Crystal, Symmetry, Method, Unit cell volume [Å³], Number of formula units Z, Volume per atom [Å³]
orthorhombic Cd4HgTe5, "Imm2, #44", PET-OMat-S+D3(BJ) (machine-learned potential), 696.6, 2, 34.83